DFT-r2SCAN gives GaKS2 [No. 5] a unit-cell volume of 490.4 Å³ and a number of atoms in the cell of 16.

PET-OMAD-S (machine-learned potential) gives AlBNP [No. 160] a unit-cell volume (hexagonal axes, Z = 3) of 136.9 Å³.

DFT-r2SCAN gives Ru4YSi6 [No. 121] a unit-cell volume (22 atoms) of 353.6 Å³.

r²SCAN+U gives CrTi2O5 [Cmcm] a unit-cell volume (32 atoms) of 375.0 Å³.

DFT-r2SCAN gives B2 RuSi a unit-cell volume (2 atoms) of 24.77 Å³.

DFT-r2SCAN predicts that AuPtLu [No. 189] has a unit-cell volume of 176.3 Å³, a number of atoms in the cell of 9 and a volume per atom of 19.59 Å³.

RPBE gives cubic perovskite HgCsF3 a unit-cell volume (5 atoms) of 108.4 Å³.

r²SCAN+U predicts that VTaO4 [No. 14] has a unit-cell volume (12 atoms) of 133.7 Å³.

DFT-r2SCAN gives SnCs2F4 [No. 139] a unit-cell volume of 333.1 Å³, a number of atoms in the cell of 14 and a volume per atom of 23.79 Å³.

DFT-r2SCAN gives AlWMn2 [No. 225] a unit-cell volume of 228.2 Å³ and a number of formula units Z of 4.

MS0 predicts that Ca2SiO4 [No. 70] has a unit-cell volume of 746.8 Å³, a number of atoms in the cell of 56 and a volume per atom of 13.34 Å³.

PET-OMAD-S (machine-learned potential) gives SnAg2SrS2Se2 [No. 5] a unit-cell volume (16 atoms) of 391.0 Å³ and a volume per atom of 24.44 Å³.

r²SCAN+rVV10 gives Cu2GaTe3 [Cc] a unit-cell volume of 624.5 Å³ and a number of formula units Z of 4.

DFT-r2SCAN predicts that ilmenite-type MgGeO3 [R-3] has a unit-cell volume (hexagonal axes) of 290.9 Å³ and a number of atoms in the cell of 30.

DFT-PBEsol gives MgCdHg3S5 [Imm2] a unit-cell volume of 492.5 Å³, a number of formula units Z of 2 and a volume per atom of 24.62 Å³.

DFT-PBE predicts that Ni3Fe [Pmmn] has a unit-cell volume of 89.17 Å³ and a number of atoms in the cell of 8.

PET-OMat-S (machine-learned potential) gives Ag2PbSnS4 [C2/m] a unit-cell volume (Z = 2) of 344.2 Å³.

r²SCAN+U gives MnGaBO5 [P21/c] a unit-cell volume of 286.4 Å³ and a number of atoms in the cell of 32.

r²SCAN+rVV10 predicts that ZnTi2Sn2O7 [C2/c] has a unit-cell volume (Z = 4) of 751.2 Å³ and a volume per atom of 15.65 Å³.

r²SCAN+U gives WInO4 [No. 14] a unit-cell volume (12 atoms) of 145.3 Å³.

DFT-PBEsol gives NpGe3 [No. 123] a unit-cell volume of 71.63 Å³ and a number of atoms in the cell of 4.

DFT-PBEsol gives cubic BiLi3 a unit-cell volume of 297.0 Å³, a number of formula units Z of 4 and a volume per atom of 18.57 Å³.

rVV10 predicts that C16H22Se8 [No. 2] has a unit-cell volume (46 atoms) of 593.2 Å³.

r²SCAN+rVV10 predicts that In3AsSe2 [No. 156] has a unit-cell volume of 174.6 Å³ and a number of atoms in the cell of 6.

DFT-PBEsol gives HfCu3Se2S2 [Cmm2] a unit-cell volume (Z = 2) of 337.9 Å³.

SevenNet-l3i5 (machine-learned potential) predicts that Fe2LuSi2 [No. 139] has a unit-cell volume (Z = 2) of 145.2 Å³.

r²SCAN+rVV10 gives SnLi2TeO6 [No. 34] a unit-cell volume (Z = 2) of 216.0 Å³ and a volume per atom of 10.80 Å³.

PET-OMat-S (machine-learned potential) predicts that GaAlZn8Ti10 [No. 139] has a unit-cell volume of 624.8 Å³ and a number of formula units Z of 2.

DFT-PBEsol predicts that SnNiFe2 [No. 123] has a unit-cell volume (Z = 1) of 51.89 Å³ and a volume per atom of 12.97 Å³.

DFT-r2SCAN predicts that Li3N [Pm-3m] has a unit-cell volume of 58.96 Å³ and a number of atoms in the cell of 4.

DFT-r2SCAN predicts that Zr3Nb2Sn3B [P63/mcm] has a unit-cell volume (18 atoms) of 344.5 Å³ and a volume per atom of 19.14 Å³.

DFT-PBEsol predicts that LaBaS2F [No. 129] has a unit-cell volume (10 atoms) of 252.8 Å³.